Computed values

Be4Ga3Ge2As3Te4 (space group P2221) by r²SCAN+rVV10 → static permittivity ε_s in the screened Coulomb potential of a point charge 11.4